{"formula": "cubic strontium fluoride", "sg": "Fm-3m, cubic", "xc": "diffusion Monte Carlo on cohesion (with LDA's fixed nodes, against r2SCAN)", "DMC correction to E_coh [eV/atom]": 0.01}